Simulation summary

WTc$_{3}$O$_{12}$ (No. 229); PBEsol+DMFT at 600 K, paramagnetic; mass enhancement by DMFT 1.13; electronic heat capacity coefficient γ by DMFT, per formula unit 11.3 mJ/(mol K²); largest instantaneous local moment along one axis by DMFT 1.69 μB; paramagnet's largest lasting local moment along one axis by DMFT 0.14 μB; paramagnet's gap by DMFT 0.0 eV